At the r²SCAN0 level, Ba₂Y₂Si₂O₉ (P2₁/c, no. 14) shows a total spin moment per formula unit of 0.00 μB. According to r²SCAN+rVV10, Na5PS4Br2 (Amm2) has a total spin moment of 0.00 μB/formula unit. At the HSE level, FeSe (Cmme, no. 67) shows a magnetic moment per formula unit of 0.00 μB. According to WC, Mn₆RuPtO₂ (P4/mmm, no. 123) (remark: another spin order may be lower) has a net moment of 18.65 μB/formula unit. According to HSE, HfZrMoO₆ (Cm, no. 8) (remark: another spin order may be lower) has a net moment per formula unit of 2.00 μB. According to r²SCAN, Th₃Os₄Si₄ (I-43m, no. 217) has a net magnetic moment per f.u. of 0.00 μB. According to HSE06+D3, AlH₃ (P6₃/mmc, no. 194) has a total magnetic moment of 0.00 μB per formula unit. At the r²SCAN+rVV10 level, BeHF (Pmna, no. 53) shows a total spin moment of 0.00 μB per formula unit.